DFT results

r2SCAN+D3 run on La3BiO4Cl4 [P4mm] finished: cell volume per atom = 19.2 Å^3/atom
PBE against the same mixture run on Hf9Se [P-6m2], compare: mixture finished: formation energy from competing phases (GGA-PBE) = 38 meV atom⁻¹
r2SCAN+rVV10 run on Ni2SeBr2 [P-3m1] finished: cell volume per atom = 20.2 Å^3/atom
r2SCAN run on LaAl2Ge2 [P-3m1] finished: ρ = 5.01 g/cm^3, decomposition energy ΔEd (compound minus competing phases) = -34 meV atom⁻¹, atomisation energy per atom = 4.33 eV/atom, D(EF) = 0.34 per eV per atom